Task: estimate the revPBE result for CaB3O3(OH)5·4H2O (P21/c) (remark: it relaxed far from the starting structure).
Answer: calculated band gap 5.10 eV

Q: What does HSE06+D3 give for IOF3 (P212121)?
A: The calculated band gap is 5.01 eV.

Task: estimate the HSE06 result for NdBiO2Br2 (P4/nmm) (remark: 4f levels left out).
Answer: calculated band gap 3.19 eV

Task: estimate the LDA result for Ru2BiO6 (P-31m).
Answer: calculated band gap 0.00 eV

Task: estimate the HSE06 result for silver yttrium molybdate (C2/m).
Answer: calculated band gap 3.68 eV

Q: What does r²SCAN give for V10Si6C (P-31m)?
A: The calculated band gap is 0.00 eV.

Task: estimate the r²SCAN result for TaNbC2 (P-6m2).
Answer: calculated band gap 0.00 eV

Q: What does HSE06 give for GaRhCl6 (C2)?
A: The calculated band gap is 3.47 eV.

Task: estimate the HSE06 result for HgMn(SCN)4 (I-4).
Answer: calculated band gap 3.46 eV

Task: estimate the evGW0@r2SCAN result for K2NiF4-type rubidium tetrafluorozincate (I4/mmm).
Answer: calculated band gap 8.92 eV

Q: What does HSE06 give for K2CdU2Se6 (C2/m)?
A: The calculated band gap is 2.20 eV.

Task: estimate the r²SCAN result for Mn2GaSe4 (Fd-3m).
Answer: calculated band gap 0.00 eV

Q: What does HSE06 give for Pa2O2Cl5 (Cmmm)?
A: The calculated band gap is 0.62 eV.

Q: What does r²SCAN give for ThPtSi (I41md)?
A: The calculated band gap is 0.00 eV.

Q: What does r2SCAN+rVV10 give for Cs3SrCu2Br9 (P-3m1)?
A: The calculated band gap is 0.20 eV.

Q: What does HSE06 give for CsMgVO4 (P21/m)?
A: The calculated band gap is 5.22 eV.